Computed values

With DFT (r2SCAN), we obtain for AgCaTeF (#129) a vib. entropy (50 K) of 23.2 J/(mol K), a vib. entropy (100 K) of 61.2 J/(mol K), a vib. entropy (200 K) of 117.6 J/(mol K), a vib. entropy (298 K) of 154.4 J/(mol K), a vib. entropy (600 K) of 222.4 J/(mol K) and a vib. entropy (1000 K) of 273.2 J/(mol K). Calculations on ZnS2O6F2 (#147) with r²SCAN+rVV10 yield a C_V at 50 K of 42 J/(mol K), a C_V at 100 K of 89 J/(mol K), a C_V at 200 K of 144 J/(mol K), a C_V at 298 K of 179 J/(mol K), a C_V at 600 K of 234 J/(mol K) and a C_V at 1000 K of 257 J/(mol K).